{"compound": "BiFeO4", "space_group": "I41md, No. 109", "system": "temp. 600 K", "method": "r2SCAN+U", "cubic forces at classical thermal displacements percent of harmonic": 22, "four phonon percent of heat carrying phonons scattering": 8, "tunnelling percent of conductivity": 10}
{"compound": "Co(SO4)F", "space_group": "P-1, No. 2", "system": "temp. 600 K", "method": "r2SCAN+U", "cubic forces at classical thermal displacements percent of harmonic": 20, "four phonon percent of heat carrying phonons scattering": 38, "tunnelling percent of conductivity": 33}
{"compound": "BiAlSeCl4", "space_group": "I-4, No. 82", "system": "temp. 300 K", "method": "r2SCAN+rVV10", "cubic forces at classical thermal displacements percent of harmonic": 19, "four phonon percent of heat carrying phonons scattering": 27, "tunnelling percent of conductivity": 53}
{"compound": "K5AuO2Te", "space_group": "P4/mmm, No. 123", "system": "temp. 300 K", "method": "r2SCAN+rVV10", "cubic forces at classical thermal displacements percent of harmonic": 26, "four phonon percent of heat carrying phonons scattering": 16, "tunnelling percent of conductivity": 7}